DFT results

| Compound | Space group | Case | Method | Result |
|---|---|---|---|---|
| Ti₆TeS | #6 | - | DFT-LDA | DOS within ~0.4 eV of EF 0.923 states/eV per atom |
| CrSbO4 | Cmmm | - | r2SCAN+U | mh* (∥ c) 2.1 m_0; hole mass along the b-axis 4.8 m_0; mh* (∥ a) 5.0 m_0 |
| SrCoF₆ | #12 | - | r2SCAN+U | Curie-Weiss temperature θCW -5.9 K |
| Rb₄MgCdPb₂ | #12 | at 300 K | DFT (r2SCAN) | wavenumber below which modes carry 50% of the heat in a polycrystal with 100 nm grains 23 cm^-1; wavenumber below which modes carry 90% of the heat in a polycrystal with 100 nm grains 54 cm^-1 |
| Mo₆Fe₃NiN₂ | #4 | - | DFT (r2SCAN) | spontaneous magnetization 0.62 T; spin polarisation at the Fermi level -39 % |
| Co₂Pd₅Pt | #139 | - | DFT (r2SCAN) | magnetic moment 0.82 μB per atom |
| CuAlTeSe | #24 | at 600 K | DFT (r2SCAN) | third-order anharmonic force in classically sampled thermal configurations as a percent of the harmonic force 29; 100 × τ_4ph⁻¹/τ_total⁻¹ for heat-carrying modes 22; percentage of lattice thermal conductivity from wave-like tunnelling 6 |
| CsTlHfF₆ | #149 | - | HSE06+BSE | binding energy of the lowest Q = 0 exciton 1.798 eV; EX (lowest bright state) 4.629 eV; n(589 nm) with excitonic effects 1.649 |